crystal & space group & system & method & remark & result \\
\hline
ScPd2Sn2 & Pmmn & - & r2SCAN & - & interband ε2 (0.5 eV) 49; interband ε2 (0.75 eV) 30; interband ε2 (1 eV) 27; interband ε2 (1.25 eV) 23; interband ε2 (1.5 eV) 21; interband ε2 (2 eV) 19 \\
C$_{10}$H$_{6}$Br$_{2}$O$_{2}$S$_{3}$ & No. 2 & - & r²SCAN+rVV10 & - & energy of formation -0.07 eV/atom \\
HfNb$_{2}$N$_{3}$ & No. 187 & - & PBEsol & without LO-TO splitting & top optical phonon 652 cm-1 \\
TaPdAu$_{2}$ & No. 11 & - & r2SCAN & - & field gradient Vzz (Pd) -4.99 ×10²¹ V/m²; field gradient's asymmetry (Pd) 0.60 \\
Sr$_{2}$MgRuO$_{6}$ & No. 12 & - & r2SCAN & - & net moment 0.20 μB/atom \\
Cu$_{5}$In & No. 12 & -3% biaxial strain in the (001) plane & PBEsol & - & lowest optical phonon at the zone centre (negative if imaginary) 66.21 cm⁻¹ \\
AgBiSeS & P63mc & holes & HSE06+SOC & - & Seebeck coefficient at 900 K (doping 1e+18 per cm³) -63 μV/K; Seebeck coefficient at 900 K (doping 1e+19 per cm³) 570 μV/K; Seebeck coefficient at 900 K (doping 1e+20 per cm³) 419 μV/K; Seebeck coefficient at 900 K (doping 1e+21 per cm³) 223 μV/K \\
La$_{2}$Pt$_{3}$Zn & No. 69 & - & r2SCAN & - & plasma frequency 3.44 eV; rms Fermi velocity 4.36 ×10⁵ m/s; resistivity times mean free path 19.5 ×10⁻¹⁶ Ω m²; lowest plasma frequency 3.13 eV; highest plasma frequency 3.95 eV; resistivity times mean free path along best axis 14.3 ×10⁻¹⁶ Ω m² \\